In4PTe3 (Pm-3m) by DFT (LDA) => unit-cell volume 210.9 Å³, number of atoms in the cell 8
barium magnesium germanide Ba2Mg3Ge (R-3m) by PET-MAD-S 1.6 (machine-learned potential) => unit cell volume (hexagonal axes, Z = 3) 543.2 Å³, volume per atom 30.18 Å³
Pb5SnS3Te3 (P3m1) by WC => unit cell volume 346.2 Å³, number of atoms in the cell 12
rock-salt columbium carbide by DFT (r2SCAN) => cell volume V 89.83 Å³, number of atoms in the cell 8
lutetium bismuth sulfide Lu5Bi3S12 (C2) by r2SCAN+rVV10 => volume of the conventional unit cell (Z = 2) 1008 Å³
Fe2P (P-62m) by revPBE+D3 => cell volume V (Z = 3) 95.58 Å³
Ga5N3Se3 (Pmm2) by PET-OMAD-S (machine-learned potential) => unit cell volume 176.0 Å³, number of atoms in the cell 11
Fe6CoNi intermetallic (Amm2) by DFT (PBEsol) => volume of the conventional unit cell (16 atoms) 176.8 Å³
SnGe (P63mc) by DFT (PBEsol) => volume of the conventional unit cell 115.1 Å³, number of atoms in the cell 4
Heusler TiCo2Sn by DFT (r2SCAN) => unit cell volume (Z = 4) 222.5 Å³
FeRh5Al6 intermetallic (Immm) by DFT (r2SCAN) => cell volume 309.8 Å³, number of atoms in the cell 24
sodium silver lithium sulfide NaAgLi2S2 (P-4m2) by DFT (PBE) => volume of the unit cell (Z = 1) 113.6 Å³